When Hg4Sb4O5Br6 in P21/c is calculated with r²SCAN with independent particles and HSE06's gap, at long wavelengths, the static birefringence Δn (IPA) is 0.330 and the static refractive index in the independent-particle approximation is 2.12. We ran DD-RSH-CAM with spin-orbit coupling on triclinic BaP2O6 in P1, no. 1 and found that its calculated lowest direct band-to-band transition energy minus band gap in DD-RSH-CAM is 0.00 eV. When triclinic W3O6(BO3)2 in P1, no. 1 is calculated with PBEsol, the V/N is 14.6 A^3/atom. We ran r²SCAN on monoclinic Ti2VC2 in Cm, no. 8 and found that its mass per unit volume is 4.95 g/cm³, its atomization energy per atom is 6.66 eV per atom and its electronic density of states at the Fermi level N(EF) is 0.30 per eV per atom. When orthorhombic NbSb in Cmcm, no. 63 is calculated with r²SCAN+rVV10, the mass per unit volume is 8.18 g/cm³, the atomization energy per atom is 4.91 eV per atom and the electronic density of states at the Fermi level N(EF) is 0.408 per eV per atom. When rhombohedral RbTlO2 in R-3m, no. 166 is calculated with LDA, the enthalpy of formation is -1.29 eV per atom. When tetragonal Zn5Te4I2 in P-4m2, no. 115 is calculated with HSE06, the calculated electronic band gap is 2.45 eV. When tetragonal CaMg2SbN in P4/mmm, no. 123 is calculated with r²SCAN, the calculated electronic band gap is 0.49 eV. We ran PBE on monoclinic K2CoPdF6 in P21/m, no. 11 and found that its largest atom-resolved magnetic moment is 2.36 μB, its net magnetization is 0.00 T and its energetic preference for ferromagnetism over the lowest-lying alternative ordering is -67 meV per magnetic atom. When cubic BAs in F-43m (+0.8% biaxial strain in the (111) plane) is calculated with MS2, the calculated electronic band gap is 1.51 eV. When unstrained BAs (F-43m) is measured, the band gap is 1.8 eV (approximate value). We ran revTPSS on bcc Na (under 6 GPa pressure) and found that its electronic density of states near the Fermi level (within about 0.2 eV) is 0.374 states/eV per atom and its average electron speed at the Fermi level is 11.51 10⁵ m/s. When rhombohedral KNaCu4P2 in R3m, no. 160 is calculated with HSE06, the enthalpy of formation is -0.26 eV per atom.